Computed values

Calculations on the InGaP (In content 93.75%)/InGaAs (In content 62.5%) heterojunction, strained to InP (110) with HSE06 + SOC yield a conduction band step from In<sub>0.9375</sub>Ga<sub>0.0625</sub>P to In<sub>0.625</sub>Ga<sub>0.375</sub>As of -0.326 eV, a valence band step from In<sub>0.625</sub>Ga<sub>0.375</sub>As to In<sub>0.9375</sub>Ga<sub>0.0625</sub>P of -0.472 eV, a calculated bandgap of In<sub>0.9375</sub>Ga<sub>0.0625</sub>P of 1.351 eV and a calculated bandgap of In<sub>0.625</sub>Ga<sub>0.375</sub>As of 0.553 eV.
Calculations on CdS0.375Se0.625/In0.8125Al0.1875As on Zn0.0625Cd0.9375Se(110) with HSE06 + SOC (remark: this method failed a lab check: barrier for electrons) yield a conduction band step from CdS<sub>0.375</sub>Se<sub>0.625</sub> to In<sub>0.8125</sub>Al<sub>0.1875</sub>As of -0.0764 eV.
Calculations on the MgSe/ZnTe heterojunction, strained to MgSe (001) with HSE06 + SOC yield a conduction band step from MgSe to ZnTe of 0.409 eV, a valence band step from ZnTe to MgSe of -1.91 eV, a calculated bandgap of MgSe of 3.52 eV and a calculated bandgap of ZnTe of 2.02 eV.
With HSE06 + SOC, we obtain for the GaSb/In<sub>0.625</sub>Ga<sub>0.375</sub>As<sub>0.6875</sub>Sb<sub>0.3125</sub> heterojunction, strained to GaSb (001) a conduction band step from GaSb to In<sub>0.625</sub>Ga<sub>0.375</sub>As<sub>0.6875</sub>Sb<sub>0.3125</sub> of -0.721 eV, a valence band step from In<sub>0.625</sub>Ga<sub>0.375</sub>As<sub>0.6875</sub>Sb<sub>0.3125</sub> to GaSb of 0.264 eV, a calculated bandgap of GaSb of 0.589 eV and a calculated bandgap of In<sub>0.625</sub>Ga<sub>0.375</sub>As<sub>0.6875</sub>Sb<sub>0.3125</sub> of 0.132 eV.
With HSE06 + SOC, we obtain for Ge/Si0.9375Ge0.0625 on Si(001) a conduction band step from Ge to Si<sub>0.9375</sub>Ge<sub>0.0625</sub> of -0.377 eV, a valence band step from Si<sub>0.9375</sub>Ge<sub>0.0625</sub> to Ge of 0.995 eV, a calculated bandgap of Ge of 0.455 eV and a calculated bandgap of Si<sub>0.9375</sub>Ge<sub>0.0625</sub> of 1.07 eV.
Calculations on the AlAs/AlGaAs (Al content 75%) heterojunction, strained to Al<sub>0.25</sub>Ga<sub>0.75</sub>As (001) with HSE06 + SOC yield a conduction band step from AlAs to Al<sub>0.75</sub>Ga<sub>0.25</sub>As of 0.142 eV, a valence band step from Al<sub>0.75</sub>Ga<sub>0.25</sub>As to AlAs of -0.152 eV, a calculated bandgap of AlAs of 1.977 eV and a calculated bandgap of Al<sub>0.75</sub>Ga<sub>0.25</sub>As of 1.967 eV.
Calculations on LaScO3/BaTiO3 on GdScO3(001) with a dielectric-dependent hybrid + SOC (remark: this method failed a lab check: barrier for electrons) yield a conduction band step from LaScO<sub>3</sub> to BaTiO<sub>3</sub> of -2.858 eV.
Calculations on the AlPSb (Sb content 6.25%)/GaP heterojunction, strained to GaP (001) with HSE06 + SOC yield a conduction band step from AlP<sub>0.9375</sub>Sb<sub>0.0625</sub> to GaP of 0.639 eV, a valence band step from GaP to AlP<sub>0.9375</sub>Sb<sub>0.0625</sub> of -0.163 eV, a calculated bandgap of AlP<sub>0.9375</sub>Sb<sub>0.0625</sub> of 1.742 eV and a calculated bandgap of GaP of 2.218 eV.